| Crystal | Space group | Theory | Unit cell volume (Z = 1) [Å³] |
|---|---|---|---|
| Sc₃InO | Pm-3m | r²SCAN | 87.72 |